Simulation summary

Compound & Symmetry & Case & Functional & MLIP molecular adsorption energy of H$_{2}$O (MLIP-relaxed structures) [eV] \\
\hline
orthorhombic BiNi$_{2}$Y$_{2}$ & #65 & (010) surface & PET-MAD & -0.79 \\